Computed values

DFT-PBE predicts that PtNi in P4/nmm has a volume of the unit cell (4 atoms) of 53.52 Å³ and a volume per atom of 13.38 Å³.
DFT-PBE predicts that ordered Mg₀.₂₅Cd₀.₇₅ in Pm3̄m has a volume of the unit cell of 88.46 Å³, a number of atoms in the cell of 4 and a volume per atom of 22.11 Å³.
vdW-DF gives RuC₂ in Pmmn (remark: doubtful: it relaxed to a cell whose proportions differ from the given one's by over 8%) a volume of the unit cell of 61.57 Å³ and a number of atoms in the cell of 6.
DFT-r2SCAN predicts that Pb₃ZnS₃Se in Pm has a volume of the unit cell of 246.7 Å³ and a number of atoms in the cell of 8.
DFT-r2SCAN gives RhV₂Se₄ in C2/m a volume of the unit cell (14 atoms) of 261.9 Å³ and a volume per atom of 18.71 Å³.
r2SCAN+rVV10 gives SrGeTeO₆ in P312 a volume of the unit cell (9 atoms) of 120.1 Å³.
DFT-r2SCAN predicts that Mo₄N₃ in Imm2 has a volume of the unit cell (14 atoms) of 153.3 Å³.
PBE+U gives Li₂Ni₃VO₈ in P2/c a volume of the unit cell (28 atoms) of 295.7 Å³ and a volume per atom of 10.56 Å³.